Calculated properties

r2SCAN+rVV10 run on Sr5CaBi4 in C2/m finished: cell volume V = 793.8 Å³, number of formula units Z = 2
r2SCAN run on Pt-Co-Al compound PtCoAl4 in P4/mmm, No. 123 finished: unit cell volume (Z = 1) = 96.13 Å³, volume per atom = 16.02 Å³